First-principles data

[r²SCAN+rVV10 and r²SCAN] MoSbOF₉ (space group P2₁/c): electron Frohlich coupling = 21.7, mean longitudinal polar phonon = 44 meV
[r2SCAN] MnFe4Ga (space group P3m1): bulk modulus = 140 GPa
[r²SCAN+rVV10] Al₂CaBa₂Sb₄ (space group C2/m): energy above hull = 3 meV/atom, cohesive energy = 3.73 eV/atom, density = 4.92 g/cm³, formation energy with spin-orbit coupling = -0.912 eV/atom
[r2SCAN] BaIrZn2Al (space group P4/mmm): states at the Fermi level per eV per atom of its element (Ba 5d) = 0.78, states at the Fermi level per eV per atom of its element (Ir 5d) = 0.14, states at the Fermi level per eV per atom of its element (Zn 3d) = 0.007, states at the Fermi level per eV per atom of its element (Al 3p) = 0.18
[r2SCAN] Zr2Cu3Zn4 (space group Fmmm): electrons per atom (filled shells, Zr 4d) = 3.6, band centre from the Fermi level (filled shells, Zr 4d) = -2.27 eV, electrons per atom (filled shells, Cu 3d) = 9.7, band centre from the Fermi level (filled shells, Cu 3d) = -3.41 eV, electrons per atom (filled shells, Zn 3d) = 9.9, band centre from the Fermi level (filled shells, Zn 3d) = -7.82 eV
[r²SCAN+rVV10] BiTi2Se6 (space group C2/m): resistivity times mean free path along worst axis = 105 ×10⁻¹⁶ Ω m²
[r²SCAN+rVV10] AgCs₂Cl₅ (space group I4mm): electron density of states mass = 9.0 m_e, effective density of conduction states at 300 K = 6.8e+20 per cm³, distance to the next conduction band = 4.14 eV, hole mass = 2.3 m_e, hole density of states mass = 2.8 m_e, effective density of valence states at 300 K = 1.2e+20 per cm³
[r²SCAN+rVV10] F4̄3m CdTe (111)A on Pnma Ca₂Ge (001), coincidence cell 3: work of separation = 1.41 J/m², shortest distance across = 2.66 Å, interface dipole = 1.61 eV
[r²SCAN+D3(BJ)] YHBrI (space group P63mc), at 2 GPa: lowest optical phonon at the zone centre (negative if imaginary) = 25.07 cm⁻¹
[r2SCAN] Al₂RhSr₂ (space group R3̄m): resistivity times mean free path along worst axis = 198 ×10⁻¹⁶ Ω m²
[HSE06 + spin-orbit coupling] CuSrSeF (space group P4/nmm), electrons: highest power factor over relaxation time (300 K) = 2.2 ×10¹⁰ W/(m K² s), highest power factor over relaxation time (600 K) = 5.9 ×10¹⁰ W/(m K² s), highest power factor over relaxation time (900 K) = 10 ×10¹⁰ W/(m K² s)
[r²SCAN+rVV10] P6₃/mmc Co (101̄0) on P4/nmm PbClF (001) (remark: this method failed a lab check: work of separation): work of separation = 0.841 J/m²
[r²SCAN+U+rVV10 shifted to the HSE06 gap] FeBr₂Cl (space group Imm2): refractive index at 589 nm (along a) = 2.57, refractive index at 589 nm (along b) = 2.31, refractive index at 589 nm (along c) = 2.29
[r²SCAN+rVV10] HgAc₂S₄ (space group C2/m): volume = 31 Å³ per atom
[r²SCAN+U] Mn₂O₄B (101̄) surface (space group P2₁/c), top layer Mn₂O₃B, then O, from the bulk band edges: surface ionization energy = 5.1 eV
[r2SCAN] Pt₂CrV (space group P4/mmm): sizes of spin moments (with spin-orbit coupling, V) = 1.59 μB, sizes of spin moments (with spin-orbit coupling, Cr) = 2.86 μB, net spin moment (with spin-orbit coupling) = 1.29 μB per formula unit
[HSE06] rutile ruthenium dioxide, (110) in-plane biaxial strain of +3%: lowest optical phonon at the zone centre (negative if imaginary) = 201.0 cm⁻¹
[BLYP] Zn₂CaSr₃ (space group P4/mmm), neutral Ca vacancy (V_Ca), 24-site supercell, all Δμ = 0 relative to the elemental phases (remark: doubtful: it includes the strain energy of another functional's geometry): formation energy = 1.2 eV
[r2SCAN] Zn₅Pd₂Rh (space group I4/mmm): nearest neighbours (Pd–Zn) = 2.61 Å, nearest neighbours (Rh–Zn) = 2.69 Å, nearest neighbours (Zn–Zn) = 2.69 Å
[r²SCAN + spin-orbit coupling] Sn₂Ba₃O₇ (space group Cmmm), electrons: Seebeck coefficient at 900 K (doping 1e+18 per cm³) = -500 μV/K, Seebeck coefficient at 900 K (doping 1e+19 per cm³) = -305 μV/K, Seebeck coefficient at 900 K (doping 1e+20 per cm³) = -131 μV/K
[r2SCAN] V6MnFe (space group Pm-3): wavelength (dip in reflectance) = 410 nm, reflectance (dip in reflectance) = 52 %
[r²SCAN with HSE06 band edges] Bi₂ErO₄Cl (space group P4/mmm), Er vacancy (V_Er) (remark: further charges may be stable; 4f levels left out): transition level above valence band (+3/+1) = 0.22 eV, transition level below conduction band (+3/+1) = 2.23 eV, transition level above valence band (+1/-2) = 0.76 eV, transition level below conduction band (+1/-2) = 1.69 eV, transition level above valence band (-2/-3) = 1.11 eV, transition level below conduction band (-2/-3) = 1.33 eV
[r2SCAN] ZrO₅Se (space group C2/c): hole mass (along c) = 0.23 m_e
[r2SCAN] Zr₆ON₂ (001) surface (space group Pnnm), top layer Zr₂O, then Zr₂N and, on the other side, top layer Zr₂N, then Zr₂N: mean surface energy = 1.94 J/m², mean tensile surface stress averaged over directions = 1.0 N/m